DFT results

crystal & space group & method & volume [Å³/atom] \\
\hline
KCdSb & P4/nmm & PBEsol & 31.1 \\
Ni$_{3}$Pt$_{2}$AgGaTe$_{2}$ & I4mm & r²SCAN & 17.7 \\